{"compound": "Co2Pd4Ge2Si", "space_group": "Pm, #6", "method": "r2SCAN", "remark": "another spin order may be lower", "total spin moment [μB/formula unit]": 1.96}
{"compound": "TiMoN2", "space_group": "Pmmn", "method": "r2SCAN", "total spin moment [μB/formula unit]": 0.00}
{"compound": "K2RhS2", "space_group": "Immm, #71", "method": "r2SCAN", "total spin moment [μB/formula unit]": 0.00}
{"compound": "ZrMo3S6Te2", "space_group": "P3m1, #156", "method": "r2SCAN+D3(BJ)", "total spin moment [μB/formula unit]": 0.03}